Calculated properties

r²SCAN+rVV10 gives AuBa<sub>6</sub>NP<sub>2</sub> [No. 14] a ρ × λ (worst axis) of 596 ×10⁻¹⁶ Ω m².
r²SCAN gives CuPd<sub>2</sub>Zn [No. 225] (-1.6% (110) biaxial strain) a lowest zone-center optical phonon frequency (negative if imaginary) of 156.2 cm⁻¹.
r²SCAN with HSE06 band edges predicts that Hf on Sm's site in CsSm(CO3)2 [C2/c] (remark: further charges may be stable) has a number of unpaired spins in the +1 charge state (4f electrons not counted) of 0.00 and a number of unpaired spins in the 0 charge state (4f electrons not counted) of 1.
r²SCAN gives RuS<sub>6</sub>Ta<sub>3</sub> [No. 182] a real part of the dielectric function at 633 nm of 7.3 and an imaginary permittivity ε″ at 633 nm of 9.2.
r²SCAN+rVV10 predicts that MgGeAs2 [I-42d] has a bulk modulus K of 61 GPa.
r²SCAN gives Co<sub>2</sub>Fe<sub>2</sub>Ga<sub>2</sub>IrNi [No. 115] a V/N of 12 Å³/atom.
r²SCAN predicts that the Li<sub>Ni</sub> defect in wolframite-type MoNiO<sub>4</sub> [No. 13] (x_Li = 25%) (remark: not the ground state) has a total magnetization of the cell of 5 Bohr magnetons and a maximum local spin moment of 1.448 Bohr magnetons.
r²SCAN+rVV10 predicts that O<sub>3</sub>PbTi [No. 148] has a first-neighbor distance r(Ti–O) of 1.95 angstrom and a first-neighbor distance r(Pb–O) of 2.24 angstrom.
r²SCAN with HSE06 band edges gives the V<sub>N</sub> defect in BeGeN<sub>2</sub> [No. 33] (4a site at x = 0.07, y = 0.12, z = 0.37, in equilibrium with the competing phases the host would decompose into) (remark: further charges may be stable) a defect formation energy with E<sub>F</sub> halfway between the VBM and CBM of 2.24 eV.
r²SCAN predicts that Ac<sub>3</sub>Ga<sub>5</sub>O<sub>14</sub>Pb [No. 150] (at a temperature of 600 K) has an a-axis phonon thermal conductivity κ<sub>ph</sub> of 0.93 W m⁻¹ K⁻¹, a lattice thermal conductivity along the b axis of 0.93 W m⁻¹ K⁻¹ and a lattice thermal conductivity along [001] of 1.2 W m⁻¹ K⁻¹.
r²SCAN+rVV10 gives Au<sub>2</sub>BaGeSe<sub>4</sub> [No. 23] (at a temperature of 300 K) a phonon frequency below which 50% of the heat is carried for a grain size of 100 nm of 29 cm⁻¹ and a phonon frequency below which 90% of the heat is carried for a grain size of 100 nm of 75 cm⁻¹.
rMS-RPBEl gives Cl<sub>6</sub>Mg<sub>2</sub>Mn [No. 12] (opposite spins on successive (110) layers) a magnetic moment of 0.0 μ_B/atom.
r²SCAN predicts that N<sub>5</sub>Sc<sub>6</sub> [No. 12] has an unscreened Drude plasma frequency ħω_p of 3.03 eV, a minimum unscreened plasma energy over polarizations of 2.91 eV, a ħω of the lowest plasmon of 13.28 eV, an opaque-surface solar absorptance α<sub>sol</sub> of 68 %, a daylight transmittance of a 10 nm film of 65 % and a width of the hyperbolic frequency range of 0.00 eV.
r²SCAN with HSE06 band edges predicts that the C<sub>N</sub> defect in Ba<sub>2</sub>N<sub>3</sub>V [No. 64] (Wyck. 8e, frac. coords 0.25 0.28 0.25, defect's lowest-energy growth limit) (remark: further charges may be stable) has a defect formation energy with E<sub>F</sub> halfway between the VBM and CBM of 1.31 eV.
r²SCAN+rVV10 shifted to the HSE06 gap gives Br<sub>2</sub>OS [No. 29] a lowest photon energy with direct absorption coefficient α<sub>dir</sub> ≥ 1 μm⁻¹ of 3.65 eV, a computed absorption onset energy minus bandgap of 0.03 eV, a lowest photon energy with direct absorption coefficient α<sub>dir</sub> ≥ 10 μm⁻¹ of 3.95 eV, a direct absorption coefficient at 589 nm of 0.00 per μm and a theoretical maximum power conversion efficiency of a 0.5 μm thick solar cell from direct absorption of 0.7 %.
r²SCAN with HSE06 band edges gives the V<sub>O</sub> defect in AlBBaF<sub>2</sub>O<sub>3</sub> [No. 190] (remark: further charges may be stable) a ZPL position for hole capture by a center of charge +1 of 4.25 eV, a lattice relaxation energy for hole capture by the +1 charge state of 3.37 eV, a mean phonon energy E<sub>ph</sub> for capture of a hole by the +1 charge state of 74 meV, a lower limit on the Huang–Rhys factor for hole capture by a center of charge +1 of 45.6 and a classical NMP hole-capture barrier (initial charge state +1) of 0.06 eV.